r²SCAN+rVV10 run on YSn2Se4 (Cmcm, #63) finished: absorption cross section per unit volume of a small sphere in water from 400 to 700 nm = 9.0 μm²/μm³, absorption cross section per unit volume of a small sphere in water from 700 to 1350 nm = 3.5 μm²/μm³
DFT-r2SCAN run on MgPd4Ga3 (R-3m, #166) finished: absorption cross section per unit volume of a small sphere in water from 400 to 700 nm = 33 μm²/μm³, absorption cross section per unit volume of a small sphere in water from 700 to 1350 nm = 1.8 μm²/μm³
DFT-r2SCAN run on V4Cr (R-3m, #166) finished: absorption cross section per unit volume of a small sphere in water from 400 to 700 nm = 9.9 μm²/μm³, absorption cross section per unit volume of a small sphere in water from 700 to 1350 nm = 4.8 μm²/μm³
DFT-r2SCAN run on La2Ag2Zn15 (R-3m) finished: absorption cross section per unit volume of a small sphere in water from 400 to 700 nm = 13 μm²/μm³, absorption cross section per unit volume of a small sphere in water from 700 to 1350 nm = 3.8 μm²/μm³